PBEsol predicts that tetragonal barium hafnium sulfide Ba2HfS4 [I4/mmm, tetragonal] has a volume of the conventional unit cell (Z = 2) of 374.1 Å³. r2SCAN gives monoclinic Pt2AgAu intermetallic [P2/m, monoclinic] a volume of the conventional unit cell of 64.58 Å³, a number of atoms in the cell of 4 and a volume per atom of 16.15 Å³. SevenNet-l3i5+D3(BJ) (machine-learned potential) predicts that monoclinic Bi2Te2S [C2/m, monoclinic] has a volume of the conventional unit cell (10 atoms) of 303.6 Å³. MACE-MPA-0 (machine-learned potential) gives rhombohedral Al3Ga4P6As [R3m, rhombohedral] a volume of the conventional unit cell (hexagonal axes) of 889.3 Å³, a number of atoms in the cell of 42 and a volume per atom of 21.17 Å³. r2SCAN gives EuAu [Pnma] a volume of the conventional unit cell of 216.9 Å³ and a number of atoms in the cell of 8. PBEsol predicts that Ta2ZrSi2C5 [P3m1] has a volume of the conventional unit cell (10 atoms) of 128.6 Å³ and a volume per atom of 12.86 Å³. r2SCAN gives B1 lithium hydride a volume of the conventional unit cell of 63.42 Å³ and a number of atoms in the cell of 8. r2SCAN gives rhombohedral yttrium carbide Y5C [R-3m, rhombohedral] a volume of the conventional unit cell (hexagonal axes) of 510.6 Å³, a number of atoms in the cell of 18 and a volume per atom of 28.37 Å³.